HfGeTi₂O₈ [P422] (under 10 GPa pressure) was studied in DFT-PBE, where its calculated lowest direct bandgap equals 0.664 eV.
SmTaO4 [P2/c] (temperature: 1200) was studied in PET-OMat corrected by r2SCAN, where its maximum minus minimum axial CTE (300–1200 K, MD with a DFT-corrected MLIP) equals 9.7 ×10⁻⁶ K⁻¹ and its magnitude of the mean linear thermal expansion coefficient from 300 to 1200 K equals 9.8 ×10⁻⁶ K⁻¹.
Within DFT-PBEsol, CeSi₂ [P6/mmm] is found to have an intrinsic resistivity at 300 K of 14.4 μΩ cm. Measurements on CeSi2 (I41/amd) find a resistivity of 408 μΩ cm (293 K).
Within HSE06@PBE, ZrSnS2Se2 [P3m1] (+1% uniaxial strain along [1-100]) is found to have a calculated lowest direct bandgap of 2.030 eV.
Within DFT-HSE06, KTaS₃ [Cc] is found to have a calculated bandgap energy of 1.85 eV.
FeO(SeO4) [P4/n] was studied in r2SCAN+U, where its atomic volume equals 11.3 Å^3/atom.
ThRu₃B₂ [P6/mmm] (spin-restricted) was studied in DFT-r2SCAN, where its density ρ equals 11.41 g/cm3, its cohesive energy equals 6.75 eV atom⁻¹ and its N(EF) equals 0.64 per eV per atom.
Within revPBE, CsCl-type OsSi is found to have a calculated bandgap energy of 0.00 eV. As measured, OsSi (P213) has a band gap of 0.34 eV (direct).
Tl₂Hg₂ZnSe₄ [C2/c] was studied in DFT-r2SCAN, where its ε_inf equals 9.41.
Within DFT-r2SCAN, La2YbScO6 [P21/c] is found to have a calculated smallest direct gap of 1.03 eV.
BiSb3O6 [P1] was studied in rev-vdW-DF2, where its signed distance to the hull of all other phases (positive above) equals 26 meV per atom.
YCu₂Si₂ [I4/mmm] (compare: elements) was studied in DFT-PBEsol, where its V0 (PBEsol) equals 15.26 Å^3/atom and its E_form at the PBEsol level equals -0.665 eV atom⁻¹.
SnF₃ [Pm3̄m] was studied in DFT-PBE, where its magnetic moment equals 0.00 μB per atom.
TiNiGe [F4̄3m] (same cell size and shape as TiNiSb) was studied in DFT-PBEsol, where its mean NN distance equals 2.543 angstrom and its ⟨dNN⟩ (Ge site, 4-fold coordination) equals 2.543 angstrom.
Within r2SCAN+rVV10, Be₁₁C₄N₂ [R3̄m] is found to have a formation energy per atom of -0.52 eV atom⁻¹.
Within DFT-PBEsol, NiCoSi₂ [P4/mmm] is found to have a wavenumber of the lowest-lying optical phonon at the Brillouin zone centre (negative if imaginary) of 119.8 cm-1.
Within DFT-HSE06, Sr₂LaGaO₅ [Fmmm] is found to have a calculated smallest direct gap of 5.06 eV.
Within r2SCAN+rVV10, B₂S₃ [P2₁/c] is found to have a formation energy per atom of -0.48 eV atom⁻¹. Experiment gives it a formation enthalpy of -252.3 kJ/mol (monoclinic, 298 K).
Within DFT-r2SCAN, Hf₂V₃Os [P6₃/mmc] is found to have a width of the photon-energy interval showing hyperbolic behaviour of 0.00 eV, a chroma √(a*² + b*²) of 5, a color coordinate L* of 82, a CIELAB red–green component of 2, a colour coordinate b* of 4 and a plasma energy (minimum over polarisation directions) of 2.06 eV.
Within DFT-PBEsol, NbV [Pm3̄m] is found to have an atomic volume of 15.3 Å^3/atom.
Pa₃UN₆ [P3m1] was studied in DFT-PBE, where its maximum local magnetic moment equals 1.37 μ_B, its net magnetization equals 0.22 T, its magnitude of the spin polarisation P at the Fermi energy equals 61 % and its E(lowest non-FM order) − E(FM) equals 1 meV per magnetic atom.
Rb₂TlH₃S₃ [Cm] was studied in an optimally tuned hybrid (PBE-based, with a spin-orbit correction), where its calculated lowest direct band gap minus fundamental band gap from the optimally tuned hybrid equals 0.58 eV.
GeSnC₂ [P4̄m2] was studied in PET-MAD-S 1.6+D3(BJ) (machine-learned potential), where its formation energy per atom equals 0.58 eV atom⁻¹.
Within DFT-PBE, BaBeAsH [P3m1] is found to have a calculated smallest direct gap of 2.10 eV.